First-principles data

At the DFT-r2SCAN level, ThCr2Si2-type Ir2YSi2 shows a superconducting temperature at other mu star (0.10) of 0.32 K and a superconducting temperature at other mu star (0.16) of 0.00 K. At the DFT-r2SCAN level, hexagonal Sc2AsSe [P63/mmc] shows a superconducting temperature at other mu star (0.10) of 0.00 K and a superconducting temperature at other mu star (0.16) of 0.00 K. At the PBEsol+SOC level, hexagonal SnPtY [P-62m] shows a superconducting temperature at other mu star (0.10) of 0.00 K and a superconducting temperature at other mu star (0.16) of 0.00 K. At the DFT-r2SCAN level, rhombohedral Sn5Te6 [R-3m] shows a superconducting temperature at other mu star (0.10) of 1.1 K and a superconducting temperature at other mu star (0.16) of 0.37 K.